Simulation summary

compound & symmetry & functional & real dielectric function ε$_{1}$(633 nm) & imaginary dielectric function ε$_{2}$(633 nm) \\
\hline
intermetallic Sr$_{2}$Pd$_{3}$Zn$_{4}$Ga & P$\bar{4}$m2, #115 & r²SCAN & -16 & 15 \\
Ni$_{8}$SbP$_{2}$ & C2/m, #12 & r²SCAN & -1.6 & 16 \\
NbCoRhGa & F-43m & r²SCAN & 27 & 23 \\
intermetallic CaHg$_{3}$ & P6$_{3}$/mmc, #194 & r²SCAN & -7.7 & 19 \\
PaOBrCl & R3m & r2SCAN+rVV10 & 3.4 & 0.01 \\
intermetallic La$_{2}$AuGa$_{3}$Al$_{4}$ & P$\bar{4}$m2, #115 & r²SCAN & -1.9 & 29 \\
Ti$_{6}$OS$_{2}$ & C2/m, #12 & r²SCAN & -1.1 & 23 \\
intermetallic Hf$_{4}$RhZn & P4/mmm, #123 & r²SCAN & 7.5 & 21 \\
yttrium scandium arsenide Y$_{5}$ScAs$_{6}$ & C2/m, #12 & r²SCAN & 8.7 & 11 \\
Ca2GaGe & P21/m & r²SCAN & 9.4 & 17 \\
intermetallic Sc$_{4}$HfRu & P4/mmm, #123 & r²SCAN & -2.4 & 13 \\
intermetallic ZrRh$_{6}$Zn$_{5}$ & Cmmm, #65 & r²SCAN & 1.2 & 18 \\